- Na2Zn2Si2O7 (Ama2), at 600 K: DFT (r2SCAN) lattice thermal conductivity along the a axis 1.6 W m⁻¹ K⁻¹, κ_lat (b axis) 1.3 W m⁻¹ K⁻¹, κL along c 1.6 W m⁻¹ K⁻¹
- monoclinic Ca6Se5Te (C2/m, monoclinic), 600 K: r²SCAN+rVV10 lattice thermal conductivity along the a axis 3.9 W m⁻¹ K⁻¹, κ_lat (b axis) 3.7 W m⁻¹ K⁻¹, κL along c 4.0 W m⁻¹ K⁻¹
- trigonal Pt2Se3Tl (P-3m1, trigonal), 600 K: DFT (r2SCAN) lattice thermal conductivity along the a axis 1.9 W m⁻¹ K⁻¹, κ_lat (b axis) 1.9 W m⁻¹ K⁻¹, κL along c 0.21 W m⁻¹ K⁻¹
- rhombohedral K2MnO11U3 (R-3c, rhombohedral), 600 K: r²SCAN+U lattice thermal conductivity along the a axis 1.4 W m⁻¹ K⁻¹, κ_lat (b axis) 1.4 W m⁻¹ K⁻¹, κL along c 1.4 W m⁻¹ K⁻¹
- monoclinic CrS6Sb2 (C2/m, monoclinic), 300 K: r²SCAN+rVV10 (remark: metallic, and in good metals electrons carry most of the heat; the lattice part leaves out scattering by electrons, so may be too high) lattice thermal conductivity along the a axis 5.0 W m⁻¹ K⁻¹, κ_lat (b axis) 11 W m⁻¹ K⁻¹, κL along c 4.0 W m⁻¹ K⁻¹
- V3S4 (C2/m), at 300 K: DFT (r2SCAN) κL 12 W m⁻¹ K⁻¹, isotopically pure κph 12 W m⁻¹ K⁻¹, κph with boundary scattering for 100 nm grains 7.5 W m⁻¹ K⁻¹, thermal diffusivity α (lattice only) 5.7 mm²/s, CV 2.19 MJ/(m³ K), anharmonic linewidth/frequency (heat-capacity-weighted, %) 0.68
- orthorhombic CoCsHoSe3 (Cmcm, orthorhombic), 600 K: r²SCAN+rVV10 lattice thermal conductivity along the a axis 1.3 W m⁻¹ K⁻¹, κ_lat (b axis) 0.38 W m⁻¹ K⁻¹, κL along c 0.70 W m⁻¹ K⁻¹
- rhombohedral Ba3O9Pt2 (R-3c, rhombohedral), 300 K: DFT (r2SCAN) (remark: metallic, and in good metals electrons carry most of the heat; the lattice part leaves out scattering by electrons, so may be too high) κL 2.2 W m⁻¹ K⁻¹, isotopically pure κph 2.2 W m⁻¹ K⁻¹, κph with boundary scattering for 100 nm grains 1.7 W m⁻¹ K⁻¹, thermal diffusivity α (lattice only) 0.93 mm²/s, CV 2.36 MJ/(m³ K), anharmonic linewidth/frequency (heat-capacity-weighted, %) 1.9
- monoclinic K2O11Sb4 (C2/m, monoclinic), 300 K: DFT (r2SCAN) κL 0.97 W m⁻¹ K⁻¹, isotopically pure κph 0.97 W m⁻¹ K⁻¹, κph with boundary scattering for 100 nm grains 0.95 W m⁻¹ K⁻¹, thermal diffusivity α (lattice only) 0.48 mm²/s, CV 2.00 MJ/(m³ K), anharmonic linewidth/frequency (heat-capacity-weighted, %) 7.2
- monoclinic KNa3O5W (C2/m, monoclinic), 300 K: DFT (r2SCAN) κL 1.9 W m⁻¹ K⁻¹, isotopically pure κph 1.9 W m⁻¹ K⁻¹, κph with boundary scattering for 100 nm grains 1.6 W m⁻¹ K⁻¹, thermal diffusivity α (lattice only) 0.85 mm²/s, CV 2.29 MJ/(m³ K), anharmonic linewidth/frequency (heat-capacity-weighted, %) 3.9
- zinc-blende ZnS (F-43m), at 300 K: DFT (r2SCAN) κL 36 W m⁻¹ K⁻¹, isotopically pure κph 41 W m⁻¹ K⁻¹, κph with boundary scattering for 100 nm grains 12 W m⁻¹ K⁻¹, thermal diffusivity α (lattice only) 19 mm²/s, CV 1.91 MJ/(m³ K), anharmonic linewidth/frequency (heat-capacity-weighted, %) 1.8; vs observed: thermal conductivity = 26.5 W/(m K) (zincblende, 273 K)
- monoclinic Cd2PSb3Sn2 (C2, monoclinic), 600 K: r²SCAN+rVV10 κL 2.0 W m⁻¹ K⁻¹, isotopically pure κph 2.0 W m⁻¹ K⁻¹, κph with boundary scattering for 100 nm grains 1.2 W m⁻¹ K⁻¹, thermal diffusivity α (lattice only) 1.5 mm²/s, CV 1.29 MJ/(m³ K), anharmonic linewidth/frequency (heat-capacity-weighted, %) 4.1
- monoclinic HgTe3Zn2 (Cc, monoclinic), 300 K: r²SCAN+rVV10 lattice thermal conductivity along the a axis 1.8 W m⁻¹ K⁻¹, κ_lat (b axis) 1.5 W m⁻¹ K⁻¹, κL along c 1.8 W m⁻¹ K⁻¹
- tetragonal Cs2F4V (I4/mmm, tetragonal), 300 K: r²SCAN+U lattice thermal conductivity along the a axis 2.9 W m⁻¹ K⁻¹, κ_lat (b axis) 2.9 W m⁻¹ K⁻¹, κL along c 1.2 W m⁻¹ K⁻¹
- InIrO4 (P21/c), at 300 K: DFT (r2SCAN) κL 16 W m⁻¹ K⁻¹, isotopically pure κph 16 W m⁻¹ K⁻¹, κph with boundary scattering for 100 nm grains 9.7 W m⁻¹ K⁻¹, thermal diffusivity α (lattice only) 6.2 mm²/s, CV 2.64 MJ/(m³ K), anharmonic linewidth/frequency (heat-capacity-weighted, %) 0.84
- Gd2Hf2O5S2 (I4/mmm), at 600 K: DFT (r2SCAN) lattice thermal conductivity along the a axis 4.1 W m⁻¹ K⁻¹, κ_lat (b axis) 4.1 W m⁻¹ K⁻¹, κL along c 2.0 W m⁻¹ K⁻¹